DFT results

La2ZrCu in Cmmm by r2SCAN → resistivity times mean free path along worst axis 27.5 ×10⁻¹⁶ Ω m²
R-3m Sb(0001) on C2/m Sb2AsS2(20-1) by r²SCAN+rVV10 (remark: this method failed a lab check: work of separation) → work of separation 0.37 J/m²
cubic BaSnO3 by PBE0 → calculated band gap 3.33 eV; vs experimental value: band gap = 3.1 eV (perovskite)
GaAlP2 in P-4m2 by r2SCAN → strongest Raman line 348 cm-1, strongest Raman line percent of area 49, strongest Raman line efficiency 370 ×10⁻⁹ per cm per sr, total Raman efficiency 760 ×10⁻⁹ per cm per sr, mean electronic permittivity 8.33
Rb4Li2BiSb in Amm2 by r²SCAN+rVV10 (remark: doubtful: it includes the strain energy of another functional's geometry) → energy of formation -0.57 eV/atom
Hf2TiCoV4Ge4 in Amm2 by PBEsol → lowest optical phonon at the zone centre (negative if imaginary) -58.91 cm⁻¹
AcSI in R-3m, evaluated at temperature T = 600 K by r²SCAN+rVV10 → frequency below which heat is carried (50%) 36 cm-1, frequency below which heat is carried (90%) 76 cm-1
Cd4TeSe3 in R3m by HSE06+SOC → undoped conductivity over relaxation time (600 K) 0.0061 ×10¹⁸ per Ω m s, undoped conductivity over relaxation time (900 K) 0.077 ×10¹⁸ per Ω m s
GaSiAsO5 in R3 by r²SCAN+rVV10 → energy of formation -2.17 eV/atom
TaAs in I41md by r2SCAN → mean on site force constant (Ta) 254 N/m, mean on site force constant (As) 233 N/m
In4PAs3 in I-42m by r2SCAN → mean electron mass 0.02 m_e
PbCdCoO4 in Imma by r²SCAN+U → electrons per atom (filled shells, Pb 6s) 1.0, band centre from the valence band top (filled shells, Pb 6s) -7.50 eV, electrons per atom (filled shells, Pb 6p) 0.9, band centre from the valence band top (filled shells, Pb 6p) -4.02 eV, electrons per atom (filled shells, Cd 4d) 9.9, band centre from the valence band top (filled shells, Cd 4d) -7.05 eV
CuPt2O3 in C2/m, (13-1) surface by r2SCAN → adsorption energy of H2O by r2SCAN -0.85 eV, adsorption energy of NH3 by r2SCAN -1.64 eV, adsorption energy of H2O less that of NH3 by r2SCAN 0.80 eV
Ag2AlCr2S6 in C2/m by r2SCAN → shear modulus 16.0 GPa, Young's modulus 44.4 GPa, Poisson ratio 0.38, density 4.00 g/cm³, hydrostatic bulk modulus 62.8 GPa, universal anisotropy index 39
Li16Ba3Te11 in P4/mmm by r²SCAN+rVV10 → density 4.17 g/cm³, energy above competing phases 21 meV/atom, cohesive energy 3.34 eV/atom
MgHgSn2P4 in I-4, at 300 K by r²SCAN+rVV10 → frequency below which heat is carried (50%) 26 cm-1, frequency below which heat is carried (90%) 103 cm-1